Task: estimate the vdW-DF-C09 result for the point defect O_N in tripotassium nitride in P6_3/mcm, No. 193 (sublattice concentration 1/6).
Answer: N(E) within ~0.4 eV of EF 0.702 states/eV per atom

Task: estimate the r2SCAN+U result for BiCo2BP2O10 in P2_1/m, No. 11.
Answer: Vzz(P) 2.17 ×10²¹ V/m² and (Vxx − Vyy)/Vzz at the P site 0.35

Task: estimate the DFT (PBEsol) result for the point defect Rh_Sr in tetragonal strontium molybdate(VI) (sublattice concentration 1/4).
Answer: total spin moment ms of the cell 1 μ_B and maximum local spin moment 0.613 μ_B

Q: What does HSE06 + spin-orbit coupling give for TiMo2Se4S2 in P3m1, No. 156?
A: The conductivity-to-relaxation-time ratio (undoped, a direction, 300 K) is 1.7 ×10¹⁸ per Ω m s, the conductivity-to-relaxation-time ratio (undoped, a direction, 600 K) is 5.6 ×10¹⁸ per Ω m s and the conductivity-to-relaxation-time ratio (undoped, a direction, 900 K) is 10 ×10¹⁸ per Ω m s.

Task: estimate the r2SCAN+rVV10 result for ordered Sr1.5Ca0.5PaP3 in C2/m, No. 12.
Answer: hole effective mass mh* at 12° from [100] 1.6 m0, b-axis hole effective mass 2.2 m0 and hole effective mass at 12° from the normal to the ab plane 2.7 m0

Q: What does r2SCAN meta-GGA give for TiMoSn4 intermetallic in I4/mcm, No. 140?
A: The modulus of the molybdenum nuclear quadrupole coupling e²Qq/h is 1.27 MHz, the highest Mo NQR frequency is 0.381 MHz, the Vzz(Sn) is -17.8 ×10²¹ V/m² and the (Vxx − Vyy)/Vzz at the Sn site is 0.32.

Q: What does r2SCAN meta-GGA give for ordered Ga0.75Al0.25N in Pm, No. 6?
A: The per-axis rms displacement of Ga atoms from equilibrium at 0 K is 0.035 angstrom, the per-axis rms displacement of Al atoms from equilibrium at 0 K is 0.042 angstrom and the per-axis rms displacement of N atoms from equilibrium at 0 K is 0.048 angstrom.

Q: What does r2SCAN meta-GGA give for Ti4Ru in R-3m?
A: The Bader partial charge averaged over Ti sites is 0.72 e and the Bader partial charge averaged over Ru sites is -2.87 e.